Simulation summary

According to r²SCAN+rVV10, cubic SrS(100) on top of hexagonal KSnAs(10-10) has a work of interfacial separation of 0.55 J/m², a shortest interfacial contact distance of 2.65 angstrom and an interface dipole potential step ΔV of -0.57 eV.